Computed values

Task: estimate the DFT-PBEsol result for Zr3Pt2PdZn3 (P-62m).
Answer: conventional cell volume (Z = 1) 152.5 Å³ and volume per atom 16.94 Å³

Task: estimate the DFT-PBE result for Mn₃Al₂Si₃O₁₂ garnet.
Answer: conventional cell volume (Z = 8) 1613 Å³ and volume per atom 10.08 Å³

Q: What does MACE-MPA-0 (machine-learned potential) give for cubic CoN (No. 216)?
A: The conventional cell volume is 76.36 Å³ and the number of atoms in the cell is 8.

Q: What does DFT-r2SCAN give for cubic ErCu₄Ag (No. 216)?
A: The conventional cell volume (Z = 4) is 349.0 Å³ and the volume per atom is 14.54 Å³.